DFT results

r²SCAN+SOC gives holes in Sb2Se3 (Fdd2) (remark: The undoped crystal's own electrons and holes change the coefficient by 10 μV/K or more up to 10¹⁸ per cm³ at 300 K, up to 10¹⁹ at 600 K and up to 10²⁰ at 900 K, and the second set's often at heavier doping and lower temperature too. Those values, of which some even have their sign reversed, hang on the gap, and on giving electrons and holes the same relaxation time. r2SCAN usually makes a gap too narrow. HSE06 gives these bands a gap of 0.39 eV) a Seebeck coefficient at 600 K (doping 1e+18 per cm³) of 41 μV/K, a Seebeck coefficient at 600 K (doping 1e+19 per cm³) of 271 μV/K, a Seebeck coefficient at 600 K (doping 1e+20 per cm³) of 194 μV/K and a Seebeck coefficient at 600 K (doping 1e+21 per cm³) of 88 μV/K.